DFT results

Mg(ClO4)2·4H2O in C2/m was studied in r2SCAN+rVV10, where its average volume of magnesium atoms by Bader partitioning equals 4.5 Å^3, its average volume of hydrogen atoms by Bader partitioning equals 2.0 Å^3, its average volume of chlorine atoms by Bader partitioning equals 5.3 Å^3 and its average volume of oxygen atoms by Bader partitioning equals 17.1 Å^3.

Within r2SCAN+U+rVV10, Ag2CoI4 in I-42m is found to have an average volume of silver atoms by Bader partitioning of 25.1 Å^3, an average volume of cobalt atoms by Bader partitioning of 15.6 Å^3 and an average volume of iodine atoms by Bader partitioning of 44.9 Å^3.